First-principles data

Task: estimate the PBEsol+DMFT result for MoCo₃ (space group P6₃/mmc, no. 194) (keeping the MoRh₃ lattice).
Answer: electronic heat capacity coefficient γ 30.004 mJ/(mol K²)

Task: estimate the harmonic phonons (r²SCAN, with PBEsol's Born charges) result for Gd2O2Te (space group I4/mmm).
Answer: ratio of the lowest phonon gap's upper edge to its lower (1 if there is no gap) by r2SCAN 1.59, zero-point energy by r2SCAN 43.5 meV per atom, vibrational entropy at 298 K by r2SCAN 153.5 J/(mol K) and harmonic heat capacity at 298 K by r2SCAN 108.5 J/(mol K)

Task: estimate the r²SCAN+rVV10 result for TlTmS2 (space group R-3m).
Answer: isochoric heat capacity (50 K) 40.0 J/(mol K), isochoric heat capacity (100 K) 67.2 J/(mol K), isochoric heat capacity (200 K) 88.4 J/(mol K), isochoric heat capacity (298 K) 94.4 J/(mol K), isochoric heat capacity (600 K) 98.4 J/(mol K) and isochoric heat capacity (1000 K) 99.2 J/(mol K)

Q: What does DFT-r2SCAN give for PtRhO4 (space group P2/m)?
A: The energy above hull is 11 meV/atom, the cohesive energy is 4.53 eV/atom, the states at Fermi level is 0.37 per eV per atom, the unenhanced Sommerfeld coefficient is 5.22 mJ/(mol K²), the density is 9.48 g/cm³ and the formation energy with spin-orbit coupling is -0.798 eV/atom.

Task: estimate the PET-OMAD-S (machine-learned potential) result for GaAl₂P₃ (space group Immm, no. 71).
Answer: lowest optical phonon at the zone centre (negative if imaginary) 93.63 cm⁻¹, mean linear thermal expansion coefficient at 300 K 23.25 10⁻⁶/K, mean Grüneisen parameter at 300 K 3.031, heat capacity at constant pressure at 300 K 147.24 J/(mol K) and entropy at 298.15 K 191.28 J/(mol K)

Q: What does DFT-r2SCAN give for AgCuCr₄Se₈ (space group F-43m, no. 216)?
A: The isochoric heat capacity (50 K) is 101 J/(mol K), the isochoric heat capacity (100 K) is 224 J/(mol K), the isochoric heat capacity (200 K) is 308 J/(mol K), the isochoric heat capacity (298 K) is 329 J/(mol K), the isochoric heat capacity (600 K) is 344 J/(mol K) and the isochoric heat capacity (1000 K) is 347 J/(mol K).

Q: What does r²SCAN+rVV10 give for AgIn₂SbTe₂ (space group Cmc2₁, no. 36)?
A: The isochoric heat capacity (50 K) is 79.8 J/(mol K), the isochoric heat capacity (100 K) is 121.8 J/(mol K), the isochoric heat capacity (200 K) is 141.6 J/(mol K), the isochoric heat capacity (298 K) is 145.8 J/(mol K), the isochoric heat capacity (600 K) is 148.8 J/(mol K) and the isochoric heat capacity (1000 K) is 149.4 J/(mol K).

Q: What does PBEsol+DMFT give for the TiTaWAl (110) surface (space group F-43m, no. 216) (d_slab = 4.5 Å)?
A: The electronic heat capacity coefficient γ is 13.452 mJ/(mol K²).

Task: estimate the PBEsol+DMFT result for TiZnGa (space group P-6m2, no. 187).
Answer: electronic heat capacity coefficient γ 3.534 mJ/(mol K²)

Q: What does DFT-r2SCAN give for LaSc4S6 (space group Cmcm)?
A: The energy above hull is 15 meV/atom, the cohesive energy is 5.68 eV/atom, the states at Fermi level is 0.36 per eV per atom, the unenhanced Sommerfeld coefficient is 9.3 mJ/(mol K²) and the density is 3.88 g/cm³.

Task: estimate the DFT-r2SCAN result for Ba₈Pd₂Pt₃ (space group C2/m, no. 12).
Answer: energy above hull 42 meV/atom, cohesive energy 3.84 eV/atom, states at Fermi level 0.40 per eV per atom, unenhanced Sommerfeld coefficient 12.2 mJ/(mol K²), density 5.96 g/cm³ and formation energy with spin-orbit coupling -0.602 eV/atom

Q: What does DFT-PBEsol give for NbW (space group P4/nmm)?
A: The lowest optical phonon at the zone centre (negative if imaginary) is 134.0 cm⁻¹, the mean linear thermal expansion coefficient at 300 K is 5.388 10⁻⁶/K, the mean Grüneisen parameter at 300 K is 1.663, the heat capacity at constant pressure at 300 K is 48.10 J/(mol K) and the entropy at 298.15 K is 62.90 J/(mol K).

Task: estimate the PBEsol+DMFT result for Rh5Pt3 (space group I-4m2).
Answer: electronic heat capacity coefficient γ 34.560 mJ/(mol K²)

Task: estimate the r²SCAN, harmonic result for Th₃AsN₃ (space group R3m, no. 160).
Answer: ratio of the lowest phonon gap's upper edge to its lower (1 if there is no gap) by r2SCAN 1.06, zero-point energy by r2SCAN 45.0 meV per atom and vibrational entropy at 298 K by r2SCAN 200.2 J/(mol K)

Task: estimate the DFT-r2SCAN result for Y₂Cu (space group I4/mmm, no. 139).
Answer: energy above hull 49 meV/atom, cohesive energy 4.16 eV/atom, states at Fermi level 1.09 per eV per atom, unenhanced Sommerfeld coefficient 7.71 mJ/(mol K²) and density 5.25 g/cm³

Q: What does DFT-r2SCAN give for BiGaCr₂S₆ (space group P2₁/m, no. 11)?
A: The vibrational entropy (50 K) is 28 J/(mol K), the vibrational entropy (100 K) is 82 J/(mol K), the vibrational entropy (200 K) is 193 J/(mol K), the vibrational entropy (298 K) is 277 J/(mol K), the vibrational entropy (600 K) is 441 J/(mol K) and the vibrational entropy (1000 K) is 567 J/(mol K).

Task: estimate the PBEsol+DMFT result for VFe₂Pt₂ (space group C2/m, no. 12).
Answer: electronic heat capacity coefficient γ 50.50 mJ/(mol K²)

Q: What does DFT-r2SCAN give for SrMgP₂O₇ (strontium magnesium pyrophosphate) (space group P2₁/c, no. 14)?
A: The isochoric heat capacity (50 K) is 29 J/(mol K), the isochoric heat capacity (100 K) is 75 J/(mol K), the isochoric heat capacity (200 K) is 140 J/(mol K), the isochoric heat capacity (298 K) is 179 J/(mol K), the isochoric heat capacity (600 K) is 236 J/(mol K) and the isochoric heat capacity (1000 K) is 258 J/(mol K).

Q: What does r²SCAN+U give for RaCeMn2O5 (space group P4/mmm)?
A: The energy above hull is 0.0 meV/atom, the states at Fermi level is 0.36 per eV per atom, the unenhanced Sommerfeld coefficient is 7.65 mJ/(mol K²), the density is 7.33 g/cm³ and the states at Fermi level with spin-orbit coupling is 0.36 per eV per atom.

Task: estimate the r²SCAN+rVV10 result for amorphous In₆Ge₄₆Se₄₈ (at.%) (remark: a learned potential made the glass).
Answer: vibrational entropy at 300 K 4.82 k_B per atom and zero-point energy 26.2 meV/atom

Q: What does PBEsol+DMFT give for the TiNb₂Cu (110) surface (space group P4mm, no. 99) (d_slab = 4.6 Å)?
A: The electronic heat capacity coefficient γ is 12.872 mJ/(mol K²).

Task: estimate the PBEsol+DMFT result for FeAlSn (space group I4mm, no. 107) (keeping the FeAlGe lattice).
Answer: electronic heat capacity coefficient γ 20.727 mJ/(mol K²)

Task: estimate the DFT-r2SCAN result for Ti2Si (space group I4/mcm).
Answer: isochoric heat capacity (50 K) 5.4 J/(mol K), isochoric heat capacity (100 K) 27.3 J/(mol K), isochoric heat capacity (200 K) 54.9 J/(mol K), isochoric heat capacity (298 K) 64.5 J/(mol K), isochoric heat capacity (600 K) 72.0 J/(mol K) and isochoric heat capacity (1000 K) 73.8 J/(mol K)

Q: What does PBEsol+DMFT give for the CaNi₄Sb₂ (100) surface (space group P4₂/mnm, no. 136) (d_slab = 7.5 Å)?
A: The electronic heat capacity coefficient γ is 25.011 mJ/(mol K²).

Q: What does DFT-r2SCAN give for HfFeGe (space group I4/mmm, no. 139)?
A: The energy above hull is 9 meV/atom, the cohesive energy is 5.52 eV/atom, the states at Fermi level is 0.48 per eV per atom, the unenhanced Sommerfeld coefficient is 3.39 mJ/(mol K²), the density is 10.63 g/cm³ and the formation energy with spin-orbit coupling is -0.548 eV/atom.

Q: What does DFT-r2SCAN give for Mg₁₂AgIn₃ (space group P4/mmm, no. 123)?
A: The energy above hull is 16 meV/atom, the cohesive energy is 2.01 eV/atom, the states at Fermi level is 0.36 per eV per atom, the unenhanced Sommerfeld coefficient is 13.4 mJ/(mol K²) and the density is 3.57 g/cm³.

Task: estimate the r²SCAN+U result for ZnNiMnF₆ (space group P-31c, no. 163).
Answer: vibrational entropy (50 K) 12.6 J/(mol K), vibrational entropy (100 K) 53.1 J/(mol K), vibrational entropy (200 K) 142.2 J/(mol K), vibrational entropy (298 K) 214.2 J/(mol K), vibrational entropy (600 K) 359.1 J/(mol K) and vibrational entropy (1000 K) 470.7 J/(mol K)

Task: estimate the PET-MAD, harmonic, at constant volume, on a structure that the potential relaxed and DFT didn't result for NiGa₂Sb₃ (space group P3m1, no. 156).
Answer: harmonic heat capacity at 298 K by a learned potential 142.8 J/(mol K)

Q: What does DFT-r2SCAN give for ScMgIr (space group I4mm, no. 107)?
A: The energy above hull is 116 meV/atom, the cohesive energy is 4.92 eV/atom, the states at Fermi level is 0.07 per eV per atom, the unenhanced Sommerfeld coefficient is 0.48 mJ/(mol K²), the density is 7.85 g/cm³ and the formation energy with spin-orbit coupling is -0.615 eV/atom.

Q: What does r²SCAN+rVV10 give for Ag₂InAlSe₄ (space group I-4, no. 82)?
A: The vibrational entropy (50 K) is 68.8 J/(mol K), the vibrational entropy (100 K) is 145.6 J/(mol K), the vibrational entropy (200 K) is 256.0 J/(mol K), the vibrational entropy (298 K) is 328.8 J/(mol K), the vibrational entropy (600 K) is 464.0 J/(mol K) and the vibrational entropy (1000 K) is 564.8 J/(mol K).

Q: What does DFT-r2SCAN give for LaMg8Cu4 (space group I4/mmm)?
A: The energy above hull is 35 meV/atom, the cohesive energy is 2.64 eV/atom, the states at Fermi level is 0.55 per eV per atom, the unenhanced Sommerfeld coefficient is 16.9 mJ/(mol K²) and the density is 3.96 g/cm³.

Q: What does DFT-r2SCAN give for CsAuHg (space group Pmma)?
A: The energy above hull is 21 meV/atom, the cohesive energy is 1.83 eV/atom, the states at Fermi level is 0.28 per eV per atom, the unenhanced Sommerfeld coefficient is 2.01 mJ/(mol K²), the density is 7.86 g/cm³ and the formation energy with spin-orbit coupling is -0.289 eV/atom.